formula	space group	system	theory	remark	result	observed
Rb2MgHgI6	P1	-	r2SCAN+rVV10	-	enthalpy of formation -1.11 eV/atom	-
Pt on GaAs(110)	-	-	r2SCAN with HSE06 band edges	this method failed a lab check: a barrier's change between two contacts on one III–V crystal; this method failed a lab check: a barrier's change between two nitrides or other such compounds on Si or Ge	n-type SBH 0.695 eV; p-type SBH 0.530 eV	Pt on GaAs: Schottky barrier for electrons = 0.84 eV (298 K, n-type, before PtAs2 forms at the interface), Schottky barrier for holes = 0.48 eV (300 K, p-type)
hexagonal YFe₃Si₂	P6₃/mmc, hexagonal	-	r²SCAN	-	real relative permittivity (n² − k²) at 633 nm -2.1; imaginary permittivity ε″ at 633 nm 18	-
tetragonal Mg₅Pd₄Al	P4/mmm, tetragonal	-	r²SCAN	-	shortest Mg–Pd distance 2.69 angstrom; shortest Mg–Al distance 2.90 angstrom	-
rhombohedral NaFeSe₂	R3, rhombohedral	-	r2SCAN+rVV10	-	average volume per atom 27.0 Å3/atom	-
tetragonal Sc₃VNi₁₂	P4/mmm, tetragonal	-	r²SCAN	-	electron occupation of the 3d subshell per scandium atom 2.1; band center ε_3d − E_F of occupied Sc states -2.58 eV; electron occupation of the 3d subshell per vanadium atom 3.9; band center ε_3d − E_F of occupied V states -2.80 eV; electron occupation of the 3d subshell per nickel atom 8.9; band center ε_3d − E_F of occupied Ni states -1.96 eV	-
triclinic Ni₂P₂Se₃S₃	P1, triclinic	at 600 K	r2SCAN+rVV10	-	median heat-carrier speed in the least thermally conductive direction 1.7 km s⁻¹; median lifetime of heat-carrying phonons along the direction of lowest thermal conductivity 31 ps	-
beta-MgPd₃	Pm3̄m, cubic	-	r²SCAN	-	G 40.6 GPa; E 111 GPa; Poisson's ratio ν 0.37; calculated density 9.39 g/cm^3; inverse volume compressibility 143 GPa; elastic anisotropy (universal index) 2.1	-
R-3m SrSn2As2(0001) on Pnnm CaCl2(010)	-	-	r2SCAN+rVV10	-	minimum atom–atom distance between film and substrate 3.36 angstrom; interface dipole barrier -0.33 eV	-
brannerite-type zinc metavanadate	-	zinc self-interstitial	r2SCAN with HSE06 band edges	further charges may be stable	ZPL (h⁺ capture at q = +1) 2.51 eV; Franck–Condon shift for hole capture at charge +1 0.47 eV; mean phonon energy ħω for hole capture at q = +1 84 meV; lower bound on the Huang–Rhys factor S for hole capture in charge state +1 5.6; classical hole capture barrier (q = +1) 2.22 eV; PL band maximum ħω_max for radiative capture of a VBM hole in charge state +1 2.04 eV	-
rhombohedral Ir₄SbAs₃Se₄	R3, rhombohedral	-	WC	doubtful	m_e* 0.81 m_0	-
Ta₃V₂C₅	-	(100) thin film, about 9 Å thick ({211} on the underlying cubic axes), with Hf for the outermost Ta	v2-sregTM	-	computed E_g 0.00 eV	-